half-Heusler titanium cobalt antimonide was studied in rVV10, where its volume of the unit cell equals 208.3 Å³ and its number of atoms in the cell equals 12. trigonal GaRh2Ge2 (space group P-3m1, No. 164) was studied in r²SCAN, where its volume of the conventional unit cell equals 78.75 Å³ and its number of atoms in the cell equals 5. Mo4W5Ir3Pt3Al9 (space group P1) was studied in r²SCAN, where its conventional cell volume (24 atoms) equals 362.5 Å³ and its volume per atom equals 15.10 Å³. Ca3Ga2Ge4O14 (space group C2) was studied in r²SCAN, where its volume of the unit cell equals 562.6 Å³, its number of atoms in the cell equals 46 and its volume per atom equals 12.23 Å³. Within r²SCAN+rVV10, Zn2HfO4 (space group Fd-3m) is found to have a volume of the unit cell of 643.5 Å³ and a number of atoms in the cell of 56. Within r²SCAN, tetragonal Al2Re3Mo (space group P4mm, No. 99) is found to have a cell volume (6 atoms) of 86.94 Å³. ZrMnPt6 (space group Fm-3m) was studied in r²SCAN, where its volume of the conventional unit cell equals 501.8 Å³ and its number of atoms in the cell equals 32. orthorhombic RhCuO3 (space group Cmmm, No. 65) was studied in r²SCAN, where its volume of the conventional unit cell equals 207.4 Å³ and its number of atoms in the cell equals 20. orthorhombic MnTl2LiCl5 (space group Cmc21, No. 36) was studied in r²SCAN+U+rVV10, where its cell volume V (Z = 4) equals 912.2 Å³. Within rev-vdW-DF2, WMoSeTe3 (space group C2/m) is found to have a cell volume V of 583.4 Å³ and a number of formula units Z of 4. trigonal Sn3Se2Te (space group P-3m1, No. 164) was studied in PET-OMat-S (machine-learned potential), where its unit cell volume equals 176.2 Å³, its number of formula units Z equals 1 and its volume per atom equals 29.37 Å³. Within r²SCAN, orthorhombic CoThC2 (space group Amm2, No. 38) is found to have a unit cell volume of 105.0 Å³ and a number of formula units Z of 2. NaLi2USe4 (space group I4/mmm) was studied in r²SCAN, where its unit cell volume (Z = 2) equals 364.3 Å³. hexagonal BiSb2Se5 (space group P63/mmc, No. 194) was studied in r²SCAN+rVV10, where its conventional cell volume (16 atoms) equals 440.8 Å³. orthorhombic IrV2WO8 (space group Imm2, No. 44) was studied in GGA-PBEsol, where its unit cell volume equals 246.9 Å³ and its number of atoms in the cell equals 24. Within r²SCAN+rVV10, MgUO2Cl4 (space group C2/m) is found to have a cell volume V of 348.5 Å³ and a number of formula units Z of 2.